Computed values

VNi in P4/mmm / RPA@r²SCAN / formation energy: -0.15 eV/atom
Bi7SbO12 in P1 / r²SCAN / formation energy: -1.30 eV/atom
Ba₃Sr₃S₂Se₄ in C2 / optB88-vdW / formation energy: -2.42 eV/atom
VMoN in P4/nmm / HSE / formation energy: -0.68 eV/atom